Computed values

- monoclinic Ge$_{2}$O$_{3}$ in P2$_{1}$/c: r²SCAN+U volume of the unit cell 241.2 Å³, number of atoms in the cell 20, volume per atom 12.06 Å³
- 3C-SiC in F$\bar{4}$3m: MACE-MPA-0+D3(BJ) (machine-learned potential) volume of the unit cell (8 atoms) 82.66 Å³
- trigonal Sc$_{2}$BiO$_{3}$F$_{3}$ in P31m: r²SCAN+rVV10 volume of the unit cell (9 atoms) 126.7 Å³
- wolframite-type WZnO$_{4}$: PET-OMAD-S (machine-learned potential) volume of the unit cell (12 atoms) 131.3 Å³
- rhombohedral Li$_{3}$LaC$_{3}$N$_{6}$ in R3c: DFT-r2SCAN volume of the unit cell (hexagonal axes, Z = 6) 1047 Å³
- orthorhombic MnCrAsF in Pmmn: r²SCAN+rVV10 volume of the unit cell (Z = 2) 119.8 Å³, volume per atom 14.98 Å³
- trigonal magnesium zinc sulfide (MgZn$_{7}$S$_{8}$) in P3m1: DFT (LDA) volume of the unit cell 310.1 Å³, number of formula units Z 1, volume per atom 19.38 Å³
- monoclinic calcium iron rhenium oxide (Ca$_{2}$FeReO$_{6}$) in P2$_{1}$/c: PBE+U volume of the unit cell (20 atoms) 241.2 Å³, volume per atom 12.06 Å³
- tetragonal Pr-V-Ir-Al compound PrV$_{4}$Ir$_{4}$Al$_{4}$ in I4/mmm: DFT-PBE volume of the unit cell 417.3 Å³, number of formula units Z 2
- monoclinic CuKTe$_{2}$Se$_{2}$ in P2$_{1}$: DFT-r2SCAN volume of the unit cell (Z = 4) 717.8 Å³, volume per atom 29.91 Å³
- LuAu2Si2 in I4/mmm: PET-OMat-S (machine-learned potential) volume of the unit cell 183.7 Å³, number of atoms in the cell 10, volume per atom 18.37 Å³
- tetragonal gold hafnium fluoride (AuHfF$_{6}$) in I4/mmm: DFT-r2SCAN volume of the unit cell 309.9 Å³, number of atoms in the cell 16, volume per atom 19.37 Å³
- orthorhombic sodium fluoride (NaF) in Cmmm: DFT-r2SCAN volume of the unit cell (28 atoms) 355.3 Å³
- monoclinic indium niobium oxide (InNb$_{3}$O$_{9}$) in P2$_{1}$: DFT-r2SCAN volume of the unit cell (52 atoms) 679.1 Å³, volume per atom 13.06 Å³
- rhombohedral molybdenum iron iridium silicide (MoFeIrSi) in R3m: PET-OMat-S (machine-learned potential) volume of the unit cell (hexagonal axes, Z = 3) 159.6 Å³
- WMo2 in Cmmm: PET-OMAD-S (machine-learned potential) volume of the unit cell 185.4 Å³, number of atoms in the cell 12, volume per atom 15.45 Å³